Formula, Space group, Theory, Result
Bi, I41/amd, PET-OMat-S (machine-learned potential), conventional cell volume 139.0 Å³; number of atoms in the cell 4; volume per atom 34.75 Å³
RbKMgSnTe4, P4222, HSE, conventional cell volume 554.7 Å³; number of formula units Z 2
TaAuCu, P-6m2, GGA-PBEsol, conventional cell volume 45.33 Å³; number of atoms in the cell 3
Ru2RhCo, P2/m, rVV10, conventional cell volume (Z = 1) 53.85 Å³
Tl6VI8, I4/mmm, r2SCAN+U+rVV10, conventional cell volume (30 atoms) 1161 Å³
TiZrS3Se, Cm, r2SCAN+rVV10, conventional cell volume 261.6 Å³; number of atoms in the cell 12
Ca2IrSi, Amm2, GGA-PBEsol, conventional cell volume 187.6 Å³; number of formula units Z 2
Sc4AsS4, C2/m, LDA, conventional cell volume (18 atoms) 343.3 Å³
KNi4Sc16Ge4Te16, P-6m2, r2SCAN+rVV10, conventional cell volume (41 atoms) 1082 Å³; volume per atom 26.38 Å³
Ta3NbB4, Pm-3m, GGA-PBEsol, conventional cell volume 95.18 Å³; number of formula units Z 1; volume per atom 11.90 Å³
Sr2TiMoO6, C2/m, r2SCAN+U, conventional cell volume 248.2 Å³; number of formula units Z 2
TiNb2, I4/mmm, HSE, conventional cell volume 105.6 Å³; number of formula units Z 2; volume per atom 17.60 Å³
LiCaHSiO4, P21, GGA-PBEsol, conventional cell volume (Z = 2) 170.8 Å³; volume per atom 10.67 Å³
Y2PtGa, P4/mmm, r²SCAN, conventional cell volume (Z = 1) 87.60 Å³
Sr3As4, Fdd2, r2SCAN+rVV10, conventional cell volume (Z = 8) 1584 Å³
TaRuIrCo, Pmmm, GGA-PBEsol, conventional cell volume (Z = 1) 54.36 Å³